Calculated properties

non-crystalline Si0.1C0.9 (2.062 g/cc); r²SCAN+rVV10 (remark: a learned potential made the glass); hydrostatic pressure -1.2 GPa
non-crystalline C0.93H0.07 (2.408 g/cc); r²SCAN+rVV10 (remark: a learned potential made the glass); hydrostatic pressure 4.3 GPa